Simulation summary

LiSiBO$_4$ [#82], temperature: 300 by PET-MAD, anharmonic (SCPH), on a structure that the potential relaxed and DFT didn't => MLIP-based SCPH lowest static phonon frequency of the superlattice at room temperature 102 1/cm, static frequency of the softest cell-doubling mode at room temperature (SCPH, machine-learned potential) 102 1/cm, static ω(Γ) of the lowest optical mode, if IR-active, at room temperature (SCPH, MLIP) 253 1/cm, SCPH anharmonicity score at room temperature computed with a machine-learned interatomic potential 0.21, MLIP-based SCPH lattice vibrational free energy at room temperature 93.8 meV per atom, SCPH stabilisation temperature with a machine-learned force field 0.0 K
SrSn4Te5 [I4/mmm], temperature: 300 by PET-OMAD, anharmonic (SCPH) (on a structure that the potential relaxed and DFT didn't) => MLIP-based SCPH lowest static phonon frequency of the superlattice at room temperature 6 1/cm, static frequency of the softest cell-doubling mode at room temperature (SCPH, machine-learned potential) 12 1/cm, SCPH anharmonicity score at room temperature computed with a machine-learned interatomic potential 0.36, MLIP-based SCPH lattice vibrational free energy at room temperature -81.6 meV per atom